Computed values

Compound & Symmetry & Functional & Average interband dielectric loss factor ε″ over the 800–2500 nm band \\
\hline
B2 YAl & - & r2SCAN & 19 \\
CeW$_{2}$Si$_{2}$C & #123 & r2SCAN & 39 \\
TmNi2B2C & No. 139 & r2SCAN & 19 \\
LaZrRh & #129 & r2SCAN & 22 \\
CoPtSi$_{4}$ & #123 & r2SCAN & 25 \\
Mo$_{3}$P$_{2}$ & #62 & r2SCAN & 44 \\
Y$_{10}$C$_{3}$Bi$_{4}$ & #139 & r²SCAN+rVV10 & 22 \\
La$_{2}$RuAg & #123 & r2SCAN & 30 \\
LaAg$_{2}$Sn & #194 & r2SCAN & 23 \\
Co$_{3}$Be$_{2}$Si & #164 & r2SCAN & 17 \\
Ru$_{3}$RhGa$_{4}$ & #47 & r2SCAN & 18 \\
CoRhSe$_{4}$ & #10 & r²SCAN+rVV10 & 25 \\
Ca2RhZn6 & P-3m1 & r2SCAN & 52 \\
TiPd$_{14}$Sn & #123 & r2SCAN & 56 \\
MgTiPdIn & #99 & r2SCAN & 30 \\
BaIr$_{2}$Ga$_{2}$B & #123 & r2SCAN & 13 \\
LaRhAsF & #129 & r2SCAN & 14 \\
FeGe (iron monogermanide) & #62 & r2SCAN & 34 \\
Y3Zn2Al & P-3m1 & r2SCAN & 16 \\
FeRh$_{4}$ZnGa$_{2}$ & #123 & r2SCAN & 22 \\
Sr$_{2}$Mg$_{4}$AlSn$_{3}$ & #115 & r2SCAN & 10 \\
YRuRhP2 & I-4m2 & r2SCAN & 27 \\
YHfGa$_{6}$ & #123 & r2SCAN & 46 \\
HfTiRh & #129 & r2SCAN & 45 \\